DFT results

formula  symmetry  functional  result
FeZrTe  F-43m  DFT (PBE)  volume of the conventional unit cell 225.6 Å³; number of formula units Z 4
Cs3NiO3  Pbca  r2SCAN+U  volume of the conventional unit cell (Z = 8) 1292 Å³
In10SbP3As6  P1  DFT (LDA)  volume of the conventional unit cell 547.4 Å³; number of formula units Z 1
InAu2Sb  R-3m  PET-MAD-S 1.6 (machine-learned potential)  volume of the conventional unit cell (hexagonal axes, Z = 3) 273.7 Å³; volume per atom 22.81 Å³
SnRu2Si  P-6m2  PET-OMat-S (machine-learned potential)  volume of the conventional unit cell 214.6 Å³; number of formula units Z 3
CuMn2Si2  Pmma  DFT (PBE)  volume of the conventional unit cell 127.4 Å³; number of atoms in the cell 10
PtNiCo4Fe2B4  Amm2  hybrid DFT (HSE06)  volume of the conventional unit cell 229.4 Å³; number of atoms in the cell 24
Cu2Ni3O5  C2/m  r2SCAN+U  volume of the conventional unit cell (Z = 2) 189.2 Å³
CdZnAl2Ga2O8  Imm2  DFT (PBEsol)  volume of the conventional unit cell 293.4 Å³; number of atoms in the cell 28
SrAgZn2Ga  Imm2  r2SCAN+SOC  volume of the conventional unit cell 209.9 Å³; number of atoms in the cell 10
Sn2Ca  P2_1/m  HISS  volume of the conventional unit cell 166.1 Å³; number of formula units Z 2
HfCaF6  P-31c  DFT (r2SCAN)  volume of the conventional unit cell (Z = 2) 271.2 Å³; volume per atom 16.95 Å³
Al3Co2Mn  P4/mmm  DFT (PBEsol)  volume of the conventional unit cell (Z = 1) 69.89 Å³; volume per atom 11.65 Å³
Pb3La5  P6_3/mcm  DFT (r2SCAN)  volume of the conventional unit cell 569.3 Å³; number of atoms in the cell 16
AlAg2Cu5  C2/m  PET-OMat-S (machine-learned potential)  volume of the conventional unit cell 218.5 Å³; number of formula units Z 2; volume per atom 13.66 Å³
Cr3CuZn4  Im-3m  DFT (PBE)  volume of the conventional unit cell 226.1 Å³; number of atoms in the cell 16
BiAl5P4  Pmm2  r2SCAN+rVV10  volume of the conventional unit cell (Z = 8) 1710 Å³
Ga4Sc3Si2  P-62m  r2SCAN+SOC  volume of the conventional unit cell 155.7 Å³; number of atoms in the cell 9
AuYGe  P6_3mc  DFT (PBEsol)  volume of the conventional unit cell (6 atoms) 121.7 Å³
B2 LiPd  -  DFT (r2SCAN)  volume of the conventional unit cell 25.92 Å³; number of atoms in the cell 2; volume per atom 12.96 Å³
RhTlCs2F6  Fm-3m  DFT (r2SCAN)  volume of the conventional unit cell 784.1 Å³; number of formula units Z 4
GeSi5  C2/m  GFN1-xTB (tight binding)  volume of the conventional unit cell 536.7 Å³; number of formula units Z 4
Al4Ba  I4/mmm  DFT (r2SCAN)  volume of the conventional unit cell (10 atoms) 235.5 Å³
PtOsRe8  Pm  DFT (r2SCAN)  volume of the conventional unit cell 146.0 Å³; number of formula units Z 1; volume per atom 14.60 Å³
AlZr2Hf4As2  Amm2  DFT (r2SCAN)  volume of the conventional unit cell 356.3 Å³; number of formula units Z 2
Al2Ta  P6_422  DFT (r2SCAN)  volume of the conventional unit cell (Z = 3) 149.3 Å³; volume per atom 16.58 Å³
SnCa3O4  P-1  DFT (r2SCAN)  volume of the conventional unit cell (80 atoms) 1216 Å³
Ga3AlMg2O8  R-3m  PBEsol+D3  volume of the conventional unit cell (hexagonal axes) 431.7 Å³; number of formula units Z 3
Pt5La7  C2/m  DFT (r2SCAN)  volume of the conventional unit cell (Z = 2) 713.5 Å³; volume per atom 29.73 Å³
KAcTe2  R-3m  r2SCAN+rVV10  volume of the conventional unit cell (hexagonal axes, Z = 3) 488.9 Å³
Al4Cu  R-3m  EAM (force field)  volume of the conventional unit cell (hexagonal axes, 15 atoms) 221.7 Å³
wurtzite GaN  P63mc  r2SCAN+rVV10  volume of the conventional unit cell 45.20 Å³; number of formula units Z 2